First-principles data

* Sn₃Ge₂C [P3m1, trigonal]: rev-vdW-DF2 volume of the conventional unit cell 140.5 Å³, number of formula units Z 1, volume per atom 23.41 Å³
* Zn2SeTe [P-4m2]: PBEsol volume of the unit cell 100.3 Å³, number of atoms in the cell 4
* (NH₄)₂(H₃PO₄)(SO₄) [Pc, monoclinic]: r²SCAN+rVV10 cell volume V 401.1 Å³, number of atoms in the cell 46
* PtO₂ [P3̄m1, trigonal]: HSE06 unit-cell volume 42.24 Å³, number of atoms in the cell 3
* CuCo₂PtTe₆ [P3̄1m, trigonal]: r2SCAN cell volume (10 atoms) 221.8 Å³
* Fr₂LuAgF₆ [Fm3̄m, cubic]: r2SCAN cell volume V (40 atoms) 786.8 Å³
* Sc2WC2 [C2/c]: r2SCAN unit cell volume 279.8 Å³, number of atoms in the cell 20
* NaAg₄Bi₂ [R3̄m, rhombohedral]: PBEsol conventional cell volume (hexagonal axes, Z = 3) 476.5 Å³, volume per atom 22.69 Å³